DFT results

| Compound | Symmetry | Case | Functional | Remark | Result |
|---|---|---|---|---|---|
| Ag2SnSeS2 | #36 | - | r2SCAN+rVV10 | - | C11 66.1 GPa; C12 45.8 GPa; C13 44.2 GPa; C22 66.5 GPa; C23 44.9 GPa; C33 79.0 GPa |
| ordered ZnTe0.5S0.5 | #160 | - | Boltzmann equation in r2SCAN+rVV10 | - | off-diagonal share of the lattice thermal conductivity at 300 K from r2SCAN Boltzmann transport 1.00 %; anisotropy factor κ_lat(max)/κ_lat(min) at T = 300 K from the BTE with the r2SCAN meta-GGA 1.13; κ_lat along the lowest-conductivity axis (T = 300 K, BTE, r²SCAN) 9.54 W/m-K; mean relative phonon linewidth at 300 K (BTE, r2SCAN) 2.20 %; average lattice thermal conductivity at 300 K (r2SCAN+rVV10) 10.4 W/m-K |
| BaTe | #194 | - | WC | - | calculated minimum vertical band gap 1.583 eV |
| Na2ZnP2O7 | #136 | - | DFT-r2SCAN | - | linear strain along a (%) per 1% increase in volume 0.27; percentage lattice strain Δc/c at 1% volume dilatation 0.47 |
| Ca2RuH6 | #225 | - | DFT-r2SCAN | - | magnetic moment 0.00 Bohr magnetons per atom |
| C10H15N3O5 | #4 | - | DFT-HSE06 | - | calculated energy gap 4.73 eV |
| D019 Ni3Sn | - | - | DFT (LDA) | doubtful: the average over energy may be far from the value at the Fermi level itself, and can even change the other way | DOS near EF (about ±0.4 eV) 0.753 states/eV per atom |
| half-Heusler ThRhSb | - | electron carriers | r2SCAN+SOC | The undoped crystal's own electrons and holes change the coefficient by 10 μV/K or more up to 10¹⁹ per cm³ at 900 K, and the second set's often at heavier doping and lower temperature too. Those values hang on the gap, and on giving electrons and holes the same relaxation time. HSE06 gives these bands a gap of 1.15 eV | Seebeck coefficient α for a doping density of 1e+18/cm³ at 300 K -550 μV/K; Seebeck coefficient α for a doping density of 1e+19/cm³ at 300 K -353 μV/K; Seebeck coefficient α for a doping density of 1e+20/cm³ at 300 K -168 μV/K; Seebeck coefficient α for a doping density of 1e+21/cm³ at 300 K -52 μV/K |
| C10H8CdN2O4S | #113 | - | r2SCAN+rVV10 | - | effective mass of holes in the a–b plane 1.4 mₑ |
| Co2Pt2PdNi | P4mm | - | DFT-PBEsol | - | DOS near EF (about ±0.2 eV) 1.099 states/eV per atom; spin polarization P close to the Fermi level -59.95 %; maximum site-projected spin moment 1.891 Bohr magnetons; orbital part of the moment on the most strongly magnetic element 0.084 Bohr magnetons |
| a-SnO2-In2O3 (31.6 mol% In2O3, balance SnO2) | - | - | r2SCAN+rVV10 | a learned potential made the glass | constant-volume specific heat (harmonic approximation, 500 K) 0.427 kJ/(kg K); constant-volume specific heat (harmonic approximation, 600 K) 0.441 kJ/(kg K) |
| Sc3InO2 | #59 | - | r2SCAN+rVV10 | - | ρ 4.39 g/cc; ΔE vs. competing phases 84 meV atom⁻¹; cohesive energy (E_coh) 5.83 eV atom⁻¹; total DOS at the Fermi energy 0.32 per eV per atom |
| Pd2PtB | #44 | - | DFT-r2SCAN | - | mean Bader charge on palladium atoms -0.01 e; mean Bader charge on platinum atoms -0.42 e; mean Bader charge on boron atoms 0.45 e |
| Zn2OF2 | Ibam | - | DFT-r2SCAN | - | electron density-of-states effective mass 0.35 mₑ; NC (300 K) 5.3e+18 cm⁻³; mh 1.2 mₑ; mdh* 4.4 mₑ; effective valence band density of states (300 K) 2.3e+20 cm⁻³; ΔE(VB1–VB2) 0.78 eV |
| InB3O6 | #5 | - | DFT-r2SCAN | signs depend on the cell's orientation | e34 coefficient -0.01 C m⁻²; e36 coefficient -0.27 C m⁻² |
| YCoSiN | #129 | - | DFT-r2SCAN | - | bulk elastic modulus 173 GPa |